DFT results

* NbTiZr in C2/m: DFT-r2SCAN interband ε2 (3 eV) 17, interband ε2 (5 eV) 9.0
* HfCu9In2 in R-3m: DFT-r2SCAN quadrupole coupling size (In) 13.9 MHz, highest NQR line (In) 2.32 MHz
* AlCa<sub>2</sub>MoO<sub>6</sub> in P2<sub>1</sub>/c: DFT-HSE06 sizes of the largest moments within atomic spheres (Mo) 0.51 μB
* CsHfLiSe<sub>3</sub> in P2<sub>1</sub>/m: r²SCAN+rVV10 mean electron mass 0.76 electron masses
* C<sub>2</sub>H<sub>8</sub>Cl<sub>2</sub>CoN<sub>4</sub>S<sub>2</sub> in Cc: r²SCAN+rVV10 shear modulus 6.9 GPa, Young's modulus 18.0 GPa, Poisson ratio 0.31, density 1.96 g/cm³, hydrostatic bulk modulus 13.8 GPa, universal anisotropy index 1.4
* (10-10) Co<sub>3</sub>Ni<sub>3</sub>W<sub>2</sub> surface in R32, slab thickness = 3.9 Å: DFT-PBEsol calculated band gap 0.00 eV
* cubic elpasolite Cs<sub>2</sub>F<sub>6</sub>KMn: r²SCAN0 (remark: in the listed cell's axes, as a mean over any domains of the calculated I4/mmm structure) elastic constant C11 74.9 GPa, elastic constant C12 22.8 GPa, elastic constant C13 22.8 GPa, elastic constant C33 74.9 GPa, elastic constant C44 16.0 GPa, elastic constant C66 16.0 GPa
* Ga<sub>3</sub>LaZn<sub>3</sub> in P2<sub>1</sub>/m: DFT-r2SCAN (remark: metallic, and in good metals electrons carry most of the heat) bulk over shear modulus 1.98, longitudinal sound speed 4.20 km/s, transverse sound speed 2.31 km/s, mean sound speed 2.57 km/s, Debye temperature 289 K, minimum lattice thermal conductivity 0.70 W/(m K)
* Be<sub>6</sub>Ir<sub>5</sub>Li in Immm: DFT-r2SCAN absorption of a small sphere in water (400 to 700 nm) 16 μm²/μm³, absorption of a small sphere in water (700 to 1350 nm) 6.0 μm²/μm³
* (110) A15 AuV<sub>3</sub> surface in Pm-3n: DFT-r2SCAN work function 4.22 eV
* Cl<sub>6</sub>Cs<sub>2</sub>HgPd in I4/mmm: r²SCAN+rVV10 electrons per atom (filled shells, Cl 3p) 5.6, band centre from the valence band top (filled shells, Cl 3p) -2.69 eV
* FeTi in Pm-3m, u: 1.0, j: 0.2, double counting: fixed, bands: r2scan, kelvin: 600: r²SCAN+DMFT at 600 K with U = 1 eV, J = 0.2 eV and a fixed double counting magnetic ions' share of the states at the poorer edge of the gap by DMFT, taken as 0 if there is no gap or a wide band sets it 0.00 %
* Mn<sub>2</sub>Si<sub>3</sub>Y in Cmcm: DFT-r2SCAN field gradient Vzz (Y) -2.77 ×10²¹ V/m², field gradient's asymmetry (Y) 0.32, field gradient Vzz (Mn) -4.39 ×10²¹ V/m², field gradient's asymmetry (Mn) 0.03, quadrupole coupling size (Mn) 35.0 MHz, highest NQR line (Mn) 10.5 MHz
* ZrTe (zirconium monotelluride) in P-6m2: DFT-r2SCAN net moment 0.00 μB per atom
* Cu<sub>3</sub>NbO<sub>8</sub>Ta in P1: DFT-r2SCAN electron density of states mass 4.8 m_e, effective density of conduction states at 300 K 2.6e+20 per cm³, distance to the next conduction band of its spin 0.19 eV, hole mass 6.1 m_e, hole density of states mass 9.2 m_e, effective density of valence states at 300 K 7e+20 per cm³
* C<sub>4</sub>H<sub>12</sub>N<sub>2</sub>O<sub>13</sub>Si<sub>6</sub> in C2/c: r²SCAN+rVV10 field gradient Vzz (N) -4.19 ×10²¹ V/m², field gradient's asymmetry (N) 0.69, quadrupole coupling size (N) 2.07 MHz, highest NQR line (N) 1.91 MHz